* Ti4CNS2 (space group P-3m1): r2SCAN main component Vzz of the EFG tensor at S 2.65 ×10²¹ V/m², ηQ(S) 0.00, unsigned quadrupole coupling constant (QCC) of S 4.45 MHz, S NQR frequency ν_NQR (highest line) 2.23 MHz
* CoAl(110) on C(111) (diamond structure): r²SCAN+rVV10 with HSE06 band edges Schottky barrier height for electrons 4.02 eV
* tetragonal Cs2MoOBr5 (space group I4mm): r²SCAN+rVV10 maximum atom-resolved spin moment 0.897 μB
* tetragonal CuAgHgI4 (copper silver mercury iodide) (space group I-4): PBEsol hole effective mass mh* harmonically averaged over directions 0.422 m0, G_VRH 7.84 GPa, Hill-averaged Young's modulus 20.30 GPa, highest phonon frequency at q = 0 for the cell used in the calculation 153.3 1/cm, mixing energy relative to Ag2HgI4 and Cu2HgI4 in the I-42m structure -1.413 meV atom⁻¹, Poisson's ratio (Hill) 0.295